First-principles data

Compound  Space group  Theory  Static dielectric constant  experiment
La2Ti2O7  Cmc21  hybrid DFT (HSE06)  61.7  La2Ti2O7 (P21): static permittivity = 50 (ceramic)